Calculated properties

According to DFT-r2SCAN, MgHgSe2 in I-42d, No. 122 (carriers: holes, per-atom: 0.1) has a SC transition temperature (r2SCAN, hole-doped, 0.1 h⁺/atom) of 0.4 K, a Tc (anisotropic, r2SCAN, 0.1 holes/atom) of 0.4 K, a r2SCAN λep at a hole doping of 0.1 h⁺/atom of 0.45 and an ω_log (r2SCAN, 0.1 holes/atom) of 5.6 meV.